Compound, Symmetry, Theory, Result
chalcopyrite magnesium silicon arsenide, -, PET-OMat-S (machine-learned potential), conventional cell volume (16 atoms) 385.8 Å³
tetragonal Zn2SnSiAs4, "I-4, tetragonal", r2SCAN+rVV10, cell volume V (16 atoms) 368.8 Å³; volume per atom 23.05 Å³
cubic Sr4Po3S, "Pm-3m, cubic", PET-MAD-S 1.6 (machine-learned potential), cell volume 294.4 Å³; number of formula units Z 1
cubic Nb6NiGa, "Pm-3, cubic", SOGGA, cell volume (Z = 1) 129.4 Å³
tetragonal Ti3MoNi2, "P4/mmm, tetragonal", r2SCAN+rVV10, unit cell volume 84.20 Å³; number of atoms in the cell 6
tetragonal Y3PdCd2, "P4/mmm, tetragonal", PET-OMat-S (machine-learned potential), conventional cell volume (6 atoms) 148.2 Å³
trigonal Hg3Se2Te, "P-3m1, trigonal", DFT (r2SCAN), unit-cell volume 151.5 Å³; number of atoms in the cell 6
Ga2Al5Bi7, R3m, DFT (PBEsol), volume of the conventional unit cell (hexagonal axes) 1342 Å³; number of formula units Z 3
monoclinic TlNbOBr4, "C2, monoclinic", r2SCAN+rVV10, unit cell volume 379.0 Å³; number of formula units Z 2
Mn3PtNi8, P4/mmm, DFT (PBE), conventional cell volume 141.9 Å³; number of atoms in the cell 12
monoclinic Na2CaHfTe4, "P2/m, monoclinic", rev-vdW-DF2, cell volume 240.3 Å³; number of atoms in the cell 8
triclinic Ca7SbSi8Te8O48, "P1, triclinic", r2SCANh, unit cell volume 850.3 Å³; number of formula units Z 1
SnWO5, I4mm, DFT (PBEsol), cell volume V 266.1 Å³; number of atoms in the cell 14
KNaBaCu4O8, Amm2, r2SCAN+U, cell volume (30 atoms) 438.6 Å³
hexagonal ZrAgGa, "P6_3/mmc, hexagonal", OFR2, unit cell volume 107.1 Å³; number of formula units Z 2; volume per atom 17.84 Å³
rhombohedral HfTi2V2N5, "R3m, rhombohedral", DFT (PBE), "cell volume V (hexagonal axes, Z = 3) 290.6 Å³"